Compound	Symmetry	Theory	Result
Fe2CoRh	P4/mmm, #123	r²SCAN	μ_Fe 3.26 μ_B; μ_Co 1.99 μ_B; μ_Rh 1.01 μ_B
Co2Rh4Pt3	C2/m	r²SCAN	μ_Co 2.28 μ_B
LuPu2O4	Fd-3m	r²SCAN+U	μ_O -0.03 μ_B